Lu₂SnSe [No. 166] by DFT (PBEsol) => volume of the unit cell (hexagonal axes, Z = 3) 292.8 Å³, volume per atom 24.40 Å³